1. cadmium zinc tin arsenide CdZnSn$_2$As$_4$ in I$\bar{4}$, temperature: 300: hybrid DFT (HSE06) (remark: k-mesh untested) largest eigenvalue of the κ$_l$ tensor at room temperature (HSE06 + BTE) 11.28 W m⁻¹ K⁻¹, orientation-averaged phonon thermal conductivity at room temperature excluding phonon-isotope scattering (BTE with the HSE06 hybrid functional) 11.28 W m⁻¹ K⁻¹, aa component of the lattice thermal conductivity tensor at room temperature (phonon Boltzmann equation, DFT-HSE06) 11.01 W m⁻¹ K⁻¹, κ$_L$ along b at room temperature (BTE, HSE06) 11.01 W m⁻¹ K⁻¹, lattice thermal conductivity along the c axis at room temperature (BTE, HSE06) 11.28 W m⁻¹ K⁻¹